## magnesium palladium arsenide Mg₆Pd₅As (Immm)
r2SCAN results
remark: metallic, and in good metals electrons carry most of the heat
ratio of bulk modulus to shear modulus: 2.99
longitudinal speed of sound: 4.62 km/s
transverse sound velocity: 2.22 km/s
average speed of sound: 2.50 km/s
Debye temperature θD: 294 K
minimum phonon thermal conductivity: 0.79 W/m·K

## Ti₂GaAl₃ intermetallic (R3̄m), cell parameters taken from Hf₂GaAl₃
HSE03 results
bulk elastic modulus: 82 GPa

## vanadium technetium carbide V₃Tc₂C₃ (I4/mmm)
r2SCAN results
formation energy: -0.5 eV atom⁻¹

## AlB₄P₃As₂ (R3m)
r2SCAN results
cell parameter a: 3.395 angstrom
c-axis lattice parameter: 42.41 angstrom
density ρ: 3.683 g/cm3
average nearest-neighbour interatomic distance: 2.022 angstrom
shortest P–neighbor distance in the first coordination shell: 1.955 angstrom
longest P bond length in the first coordination shell: 2.056 angstrom

## Al(100) [Fm3̄m] grown on Nb₄N₅(001) [I4/m]
r2SCAN+rVV10 results
work of separation (WoS): 1.59 J m⁻²
shortest nearest-neighbour distance across the interface: 1.89 angstrom
contact potential across the interface: 1.25 eV

## Y2Rh2Al (C2/c)
r2SCAN results
single-crystal elastic constant C11: 150 GPa
single-crystal elastic constant C12: 86.0 GPa
single-crystal elastic constant C13: 84.5 GPa
single-crystal elastic constant C22: 148 GPa
single-crystal elastic constant C23: 89.4 GPa
single-crystal elastic constant C33: 153 GPa

## calcium silver phosphide CaAgP (P6̄2m), C substitutional on P, Wyck. 1a, frac. coords. 0 0 0, most defect-favoring growth limit
r2SCAN with HSE06 band edges results
ΔEf(q = 0) with the Fermi energy at the VBM: 3.42 eV
ΔEf(q = -1) with the Fermi energy at the VBM: 3.44 eV

## indium aluminum antimonide InAlSb₂ (R3m)
PBEsol results
remark: without LO-TO splitting
highest optical phonon frequency at Γ: 313 cm^-1